Calculated properties

1. V4W5Mo4 [C2/m, no. 12]: r2SCAN meta-GGA volume of the unit cell (Z = 2) 390.3 Å³
2. NiSnSb2 [R3m, no. 160]: PET-OMat-S (machine-learned potential) cell volume (hexagonal axes) 345.8 Å³, number of atoms in the cell 12
3. NaNbSe2 [P6_3/mmc, no. 194]: DFT (PBEsol) volume of the unit cell (8 atoms) 159.4 Å³
4. BeSO4 [I-4, no. 82]: MACE-MPA-0 (a learned potential that was trained on PBE), at its own relaxed structure and not DFT's unit cell volume 148.4 Å³, number of atoms in the cell 12
5. wurtzite AlP [P6_3mc, no. 186]: r2SCAN meta-GGA cell volume (Z = 2) 81.97 Å³, volume per atom 20.49 Å³
6. W2SeSTe2 [Pm, no. 6]: r2SCAN+rVV10 unit cell volume 270.0 Å³, number of formula units Z 2
7. ordered CdS0.5Se0.5 [P3m1, no. 156]: DFT (PBE) unit cell volume 110.8 Å³, number of atoms in the cell 4, volume per atom 27.69 Å³
8. Nb2Cr3Mo [R-3m, no. 166]: SevenNet-0 (machine-learned potential) unit cell volume (hexagonal axes, 18 atoms) 266.3 Å³